DFT results

formula  symmetry  system  method  remark  result
La5In4  #12  -  DFT (r2SCAN)  -  Bader volume averaged over La sites 29.0 Å^3; Bader volume averaged over In sites 39.4 Å^3
HfTiP  #189  -  PET-MAD-S 1.6 (machine-learned potential)  -  minimum optical phonon frequency ω_min at the Γ point (imaginary modes negative) 104.5 cm⁻¹
BeO(10-10) (P6_3mc) with a CoPt(101) (P4/mmm) overlayer  -  -  r²SCAN+rVV10  -  smallest cross-interface atomic separation 2.00 Å; interface dipole Δ 0.994 eV
Y2SeS2  #71  -  r²SCAN+rVV10  -  bulk elastic modulus 56 GPa
GaAl3Sb4  Pmm2  -  DFT (r2SCAN)  -  lattice parameter a 4.364 Å; b 8.729 Å; c-axis length 6.156 Å
CaPdIn3  #62  -  DFT (r2SCAN)  -  ħω_p 3.58 eV; rms Fermi velocity ⟨v_F²⟩^(1/2) 6.08 ×10⁵ m/s; bulk resistivity × electron mean free path 25.0 ×10⁻¹⁶ Ω m²; lowest plasma frequency ωp 2.48 eV; largest principal plasma frequency 4.73 eV; best-axis ρλ 15.1 ×10⁻¹⁶ Ω m²
RbCoVCl6  #5  -  hybrid DFT (HSE06)  -  largest sphere-integrated Co moment magnitude 2.68 μB; largest sphere-integrated V moment magnitude 1.75 μB
non-crystalline Al–N (50 at.% Al and 50 at.% N)  -  vacancy on the N site, site average  DFT (r2SCAN)  the same calculation in HSE06 failed its lab check in oxides; a learned potential made the glass  (2+/3+) triple donor level above the valence band 0.56 eV; (+/2+) double donor level above the valence band 0.50 eV; (0/+) donor level above the valence band 2.25 eV; (-/0) acceptor level above the valence band 2.16 eV; (+/3+) transition level above the valence band 0.53 eV; (-/+) transition level above the valence band 2.20 eV
ScHf2Ru9  #166  -  DFT (r2SCAN)  -  density ρ 11.30 g/cm^3; average nearest-neighbour interatomic distance 2.609 Å; lattice parameter a 5.071 Å; c-axis length 25.96 Å; Ru-site bond distance averaged over the first neighbor shell 2.590 Å
Y5Mg4Pd(001) surface  #123  Y-terminated, with Pd beneath  DFT (r2SCAN)  -  work function Φ 3.03 eV
ScRhAg2  #139  -  r²SCAN-L  -  formation energy per atom -0.37 eV/atom
lanthanum lutetium oxide(11-20) surface  #156  3.7 Å thick  DFT (r2SCAN)  -  surface energy 1.06 J/m2
LaAuS2  #11  -  r²SCAN+rVV10  -  bulk elastic modulus 38 GPa
MgO  Fm-3m  Ga on Mg's site next to N on O's site  hybrid DFT (HSE06)  shallow levels aren't counted  lowest stable charge state -2 e
kalsilite KAlSiO4(11-20) surface  #159  O-terminated, with O and KAlSiO beneath, from the bulk band edges  DFT (r2SCAN)  -  CBM depth below vacuum 2.32 eV
SrCaF4  #166  La dopant on a Ca site, at the allowed chemical potentials that minimize its formation energy  r²SCAN with HSE06 band edges  further charges may be stable  defect formation enthalpy with the Fermi energy at midgap -2.73 eV